{"formula": "CaIn6Sn", "sg": "P4/mmm, tetragonal", "xc": "r2SCAN", "calculated band gap with spin-orbit coupling [eV]": 0.00}
{"formula": "BaLa2BeS5", "sg": "P21/c", "xc": "r2SCAN", "mean Bader charge (Ba) [e]": 1.49, "mean Bader charge (La) [e]": 1.95, "mean Bader charge (Be) [e]": 1.67, "mean Bader charge (S) [e]": -1.41}
{"formula": "Ti2CO", "sg": "I41/amd, tetragonal", "xc": "r2SCAN", "permittivity at 633 nm (ε1)": -6.2, "permittivity at 633 nm (ε2)": 10}
{"formula": "hexagonal GdCu5", "xc": "r2SCAN", "resistivity times mean free path along worst axis [×10⁻¹⁶ Ω m²]": 12.7, "spin polarisation of current [%]": 12}
{"formula": "SiPN3", "sg": "Cc, monoclinic", "case": "absolute temperature 600 K", "xc": "r2SCAN", "median free path (heat carriers) [nm]": 110, "median speed (heat carriers) [km/s]": 5.7, "median lifetime (heat carriers) [ps]": 18}
{"formula": "ZnIn3As3Te", "sg": "R3m, rhombohedral", "xc": "HSE06", "calculated least direct gap [eV]": 0.77}
{"formula": "PtPd9Bi2", "sg": "P4/mmm, tetragonal", "case": "neutral bismuth self-interstitial, calculated in a cell of 24 atoms", "xc": "SCAN+rVV10", "density of states within about 0.4 eV of the Fermi level [states/eV per atom]": 0.769}
{"formula": "LaB2C", "sg": "R-3m, rhombohedral", "xc": "r2SCAN", "bulk modulus [GPa]": 142}